DFT results

At the r²SCAN level, La2Ni3IrAs4 (P-4m2, #115) shows an electron occupation of the 5d subshell per lanthanum atom of 2.3, an electron occupation of the 4f subshell per lanthanum atom of 0.2, a La 4f-band center vs. EF (occupied states) of -2.08 eV, an electron occupation of the 3d subshell per nickel atom of 8.8, a Ni 3d-band center vs. EF (occupied states) of -2.42 eV and an electron occupation of the 5d subshell per iridium atom of 8.0.
According to r2SCAN+rVV10, C36H30Cl4O2P2Ti (P-1, #2) has an electron occupation of the 3d subshell per titanium atom of 2.1, a titanium 3d band centre (filled states only, valence band top at zero) of -2.70 eV, an electron occupation of the 1s subshell per hydrogen atom of 0.7, a hydrogen 1s band centre (filled states only, valence band top at zero) of -5.13 eV, an electron occupation of the 2p subshell per carbon atom of 2.9 and a carbon 2p band centre (filled states only, valence band top at zero) of -4.02 eV.
According to r²SCAN, ScHf3Ge4 (Pm, #6) has an electron occupation of the 3d subshell per scandium atom of 2.0, a Sc 3d-band center vs. EF (occupied states) of -2.05 eV, an electron occupation of the 5d subshell per hafnium atom of 3.2, a Hf 5d-band center vs. EF (occupied states) of -2.54 eV, an electron occupation of the 4s subshell per germanium atom of 1.3 and a Ge 4s-band center vs. EF (occupied states) of -9.43 eV.
According to r²SCAN, Mg2Zn5 (Ibam, #72) has an electron occupation of the 3d subshell per zinc atom of 10 and a Zn 3d-band center vs. EF (occupied states) of -7.85 eV.
At the r²SCAN level, Ti5Nb5Sb6 (Amm2) shows an electron occupation of the 3d subshell per titanium atom of 3.1, a Ti 3d-band center vs. EF (occupied states) of -1.85 eV, an electron occupation of the 4d subshell per niobium atom of 4.4, a Nb 4d-band center vs. EF (occupied states) of -2.20 eV, an electron occupation of the 5s subshell per antimony atom of 1.5 and a Sb 5s-band center vs. EF (occupied states) of -10.80 eV.
According to r2SCAN+rVV10, C10H7Br2NO2 (P-1, #2) has an electron occupation of the 2p subshell per nitrogen atom of 3.5, a nitrogen 2p band centre (filled states only, valence band top at zero) of -6.19 eV, an electron occupation of the 4p subshell per bromine atom of 5.0 and a bromine 4p band centre (filled states only, valence band top at zero) of -2.70 eV.
According to r2SCAN+rVV10, Ba8Ni2Rh (C2/m, #12) has an electron occupation of the 5p subshell per barium atom of 6.0, a Ba 5p-band center vs. EF (occupied states) of -14.22 eV, an electron occupation of the 3d subshell per nickel atom of 9.1, a Ni 3d-band center vs. EF (occupied states) of -1.40 eV, an electron occupation of the 4d subshell per rhodium atom of 9.1 and a Rh 4d-band center vs. EF (occupied states) of -1.99 eV.
At the r²SCAN level, RhPt5B3 (C2/m, #12) shows an electron occupation of the 4d subshell per rhodium atom of 8.3, a Rh 4d-band center vs. EF (occupied states) of -2.55 eV, an electron occupation of the 5d subshell per platinum atom of 8.9, a Pt 5d-band center vs. EF (occupied states) of -3.78 eV, an electron occupation of the 2p subshell per boron atom of 2.5 and a B 2p-band center vs. EF (occupied states) of -5.52 eV.
At the r2SCAN+rVV10 level, Cd4BeTe5 (I-4, #82) shows an electron occupation of the 4d subshell per cadmium atom of 10, a cadmium 4d band centre (filled states only, valence band top at zero) of -8.34 eV, an electron occupation of the 5s subshell per tellurium atom of 1.8, a tellurium 5s band centre (filled states only, valence band top at zero) of -10.85 eV, an electron occupation of the 5p subshell per tellurium atom of 4.9 and a tellurium 5p band centre (filled states only, valence band top at zero) of -2.12 eV.
At the r²SCAN level, Co5Ni (P-62m) shows an electron occupation of the 3d subshell per cobalt atom of 7.8, a Co 3d-band center vs. EF (occupied states) of -2.73 eV, an electron occupation of the 3d subshell per nickel atom of 8.8 and a Ni 3d-band center vs. EF (occupied states) of -2.41 eV.
At the r2SCAN+rVV10 level, NiFeSe4 (C2/m) shows an electron occupation of the 3d subshell per nickel atom of 8.6, a Ni 3d-band center vs. EF (occupied states) of -2.80 eV, an electron occupation of the 3d subshell per iron atom of 6.6, a Fe 3d-band center vs. EF (occupied states) of -2.71 eV, an electron occupation of the 4p subshell per selenium atom of 4.4 and a Se 4p-band center vs. EF (occupied states) of -3.61 eV.
At the r²SCAN level, Y3Zn2Ga7 (Cmmm) shows an electron occupation of the 4d subshell per yttrium atom of 2.2, an Y 4d-band center vs. EF (occupied states) of -2.33 eV, an electron occupation of the 3d subshell per zinc atom of 9.9, a Zn 3d-band center vs. EF (occupied states) of -7.92 eV, an electron occupation of the 4s subshell per gallium atom of 1.1 and a Ga 4s-band center vs. EF (occupied states) of -6.53 eV.